Simulation summary

formula, symmetry, system, theory, calculated smallest direct gap [eV]
Mg2In3GaO8, "R-3m, rhombohedral", on the lattice of Cd2In3GaO8, DFT-PBEsol, 1.573
BaLa2ZnSe5, I4/mcm, -, B3LYP, 2.206